## Ba2CoWO6 in Fm-3m, neutral Ba vacancy, Ba-rich
r2SCAN+U results
change in total magnetic moment: 0.0 μ_B

## hexagonal Ba3Sr3As4P2 in P-62m, positive charge carriers (holes)
r2SCAN + spin-orbit coupling results
remark: The undoped crystal's own electrons and holes change the coefficient by 10 μV/K or more up to 10¹⁸ per cm³ at 600 K and up to 10¹⁹ at 900 K, and the second set's often at heavier doping and lower temperature too. Those values, of which some even have their sign reversed, hang on the gap, and on giving electrons and holes the same relaxation time. r2SCAN usually makes a gap too narrow. HSE06 gives these bands a gap of 0.87 eV
max. power factor/τ (T = 300 K): 4.3 ×10¹⁰ W/(m K² s)
max. power factor/τ (T = 600 K): 12 ×10¹⁰ W/(m K² s)
max. power factor/τ (T = 900 K): 16 ×10¹⁰ W/(m K² s)

## tetragonal TiPt8 in I4/mmm
r2SCAN results
ε_2 at 3 eV excluding the intraband (Drude) term: 17
ε_2 at 5 eV excluding the intraband (Drude) term: 5.4

## tetragonal HfAu2 in I4/mmm
r2SCAN results
atomic volume: 18 Å3/atom